Simulation summary

| Crystal | Space group | Theory | a [Å] | Cell length b [Å] | c [Å] | Crystallographic angle β [degrees] |
|---|---|---|---|---|---|---|
| LiZnPO4 | #9 | HSE06+D3 | 17.140 | 9.652 | 16.914 | 111.23 |